Simulation summary

According to LAK, KAg2PS4 [No. 121] has a conventional cell volume of 380.6 Å³ and a number of atoms in the cell of 16.
According to PBEsol, PtAu [No. 123] has a conventional cell volume (2 atoms) of 32.07 Å³.